Calculated properties

compound & symmetry & functional & remark & theoretical E_onset − E_g [eV] & photon energy at which the direct absorption coefficient reaches 10 μm⁻¹ [eV] & α_dir(589 nm) [per μm] & limiting efficiency of a 0.5-micrometre-thick solar cell based on the direct absorption spectrum [%] \\
\hline
PbHSe & #14 & r2SCAN shifted to the HSE06 gap + SOC & - & 0.00 & 1.43 & 16 & 33.6 \\
cesium holmium erbium selenide (Cs4Ho3ErSe8) & #166 & r2SCAN+rVV10 shifted to the HSE06 gap & 4f levels left out & 0.75 & 3.40 & 0.00 & 1.6 \\
KCaNiCl6 & C2 & r2SCAN+U+rVV10 shifted to the HSE06 gap & - & 0.01 & 1.76 & 6.9 & 28.2 \\
Sr2LuOsO6 & P21/c & r2SCAN shifted to the HSE06 gap & - & 0.66 & 2.97 & 0.00 & 6.4 \\